Computed values

Compound & Symmetry & Method & Result \\
\hline
BaGeP & Pmma & r2SCAN+rVV10 & atomic volume 28 A^3/atom \\
aluminum monoselenide & P63/mmc & HSE06+D3 & formation enthalpy -0.8 eV atom⁻¹ \\